Simulation summary

LaHfAs2 [R-3m] by r2SCAN meta-GGA → E_above_hull 20 meV per atom, cohesive energy 5.48 eV atom⁻¹, N(EF) 0.40 per eV per atom, γ_band 3.72 mJ/(mol K²), volumetric mass density 8.10 g/cc, formation energy with SOC -1.473 eV atom⁻¹
κ-Co3AlC [Pm-3m] by r2SCAN meta-GGA → E_above_hull 112 meV per atom, cohesive energy 5.18 eV atom⁻¹, N(EF) 0.35 per eV per atom, γ_band 4.15 mJ/(mol K²), volumetric mass density 6.97 g/cc
BaMg2Ge [P4/nmm] by r2SCAN meta-GGA → E_above_hull 91 meV per atom, cohesive energy 2.73 eV atom⁻¹, N(EF) 0.21 per eV per atom, γ_band 2.00 mJ/(mol K²), volumetric mass density 3.75 g/cc
TmNi4Au [F-43m] by r2SCAN meta-GGA → E_above_hull 7 meV per atom, N(EF) 0.85 per eV per atom, γ_band 12.00 mJ/(mol K²), volumetric mass density 12.32 g/cc, net moment of the non-4f electrons 1.32 μB per formula unit, formation energy with SOC -0.400 eV atom⁻¹
Pd2Pt2Cu [Immm] by r2SCAN meta-GGA → E_above_hull 28 meV per atom, cohesive energy 4.76 eV atom⁻¹, N(EF) 1.24 per eV per atom, γ_band 14.55 mJ/(mol K²), volumetric mass density 15.31 g/cc, formation energy with SOC -0.071 eV atom⁻¹
Ba12Rh5Ag [C2/m] by r2SCAN+rVV10 → E_above_hull 40 meV per atom, cohesive energy 3.44 eV atom⁻¹, N(EF) 0.72 per eV per atom, γ_band 30.6 mJ/(mol K²), volumetric mass density 4.92 g/cc
La2MgIn [P4/mmm] by r2SCAN meta-GGA → E_above_hull 26 meV per atom, cohesive energy 3.39 eV atom⁻¹, N(EF) 0.86 per eV per atom, γ_band 8.12 mJ/(mol K²), volumetric mass density 5.54 g/cc
TiNi6Al6 [Immm] by r2SCAN meta-GGA → E_above_hull 95 meV per atom, cohesive energy 4.73 eV atom⁻¹, N(EF) 0.51 per eV per atom, γ_band 15.6 mJ/(mol K²), volumetric mass density 5.65 g/cc